{"formula": "CaRu2SiP", "sg": "I4mm", "xc": "r²SCAN", "root-mean-square Fermi velocity [×10⁶ m/s]": 0.42, "logarithmic moment ωln of the Eliashberg function [meV]": 23, "λ-weighted rms phonon frequency √⟨ω²⟩ [meV]": 29, "EPC constant λ × second moment of the phonon energy ⟨ω²⟩ [meV²]": 340, "median phonon energy weighted by α²F(ω)/ω [meV]": 23, "phonon cutoff energy [meV]": 50}
{"formula": "Ge₂Ni₂Y", "sg": "I4/mmm", "xc": "r²SCAN", "root-mean-square Fermi velocity [×10⁶ m/s]": 0.51, "logarithmic moment ωln of the Eliashberg function [meV]": 13, "λ-weighted rms phonon frequency √⟨ω²⟩ [meV]": 17, "EPC constant λ × second moment of the phonon energy ⟨ω²⟩ [meV²]": 120, "median phonon energy weighted by α²F(ω)/ω [meV]": 12, "phonon cutoff energy [meV]": 33}
{"formula": "BaIn₃Pd₂", "sg": "Cmcm", "xc": "r²SCAN", "root-mean-square Fermi velocity [×10⁶ m/s]": 0.47, "logarithmic moment ωln of the Eliashberg function [meV]": 8.7, "λ-weighted rms phonon frequency √⟨ω²⟩ [meV]": 11, "EPC constant λ × second moment of the phonon energy ⟨ω²⟩ [meV²]": 59, "median phonon energy weighted by α²F(ω)/ω [meV]": 9.1, "phonon cutoff energy [meV]": 26}